Calculated properties

Q: What does r2SCAN meta-GGA give for orthorhombic Sc2MgIr2 [Immm, orthorhombic]?
A: The states at the Fermi level is 0.51 per eV per atom.

Q: What does r2SCAN meta-GGA give for tetragonal Sc2MnPt3Si4 [P-4m2, tetragonal]?
A: The states at the Fermi level is 0.34 per eV per atom.